First-principles data

| Formula | Symmetry | Functional | Result |
|---|---|---|---|
| hexagonal IIn2P | P-6m2, hexagonal | DFT (LDA) | conventional cell volume 283.6 Å³; number of formula units Z 2 |
| rock salt InN | - | DFT-PBEsol | conventional cell volume (8 atoms) 100.5 Å³ |
| cooperite (PtS) | - | SCAN | conventional cell volume 73.40 Å³; number of atoms in the cell 4 |
| orthorhombic CdO4SnZn2 | Pmm2, orthorhombic | DFT-PBEsol | conventional cell volume (8 atoms) 126.9 Å³ |
| HfPtSe4 | P2/m | PET-OMAD-S+D3(BJ) (machine-learned potential) | conventional cell volume (Z = 1) 124.2 Å³ |
| orthorhombic Mn2TaTi4V3 | Amm2, orthorhombic | hybrid DFT (HSE06) | conventional cell volume 290.4 Å³; number of atoms in the cell 20 |
| monoclinic AlBiS3 | P21/m, monoclinic | DFT-PBEsol | conventional cell volume (10 atoms) 229.8 Å³ |
| trigonal AlAs3GaIn | P3m1, trigonal | PET-OMat-S (machine-learned potential) | conventional cell volume (12 atoms) 307.2 Å³ |
| tetragonal CdSe4SnTl2 | I-42m, tetragonal | DFT (r2SCAN) | conventional cell volume (Z = 2) 461.8 Å³; volume per atom 28.86 Å³ |
| monoclinic Ir6Ti3V | P21/m, monoclinic | DFT (r2SCAN) | conventional cell volume (Z = 2) 290.6 Å³; volume per atom 14.53 Å³ |
| orthorhombic Ge2HfO8Zr | C222, orthorhombic | DFT-PBE | conventional cell volume 305.9 Å³; number of formula units Z 2; volume per atom 12.75 Å³ |
| cubic FeMnSnTa | F-43m, cubic | PET-OMat-S (machine-learned potential) | conventional cell volume (Z = 4) 231.0 Å³ |